We ran HSE06+D3 on S1 Se3 Sn1 Zr1 (space group P2₁/m) and found that its mean distance from the Zr site to its 6 nearest neighbours is 2.666 Å.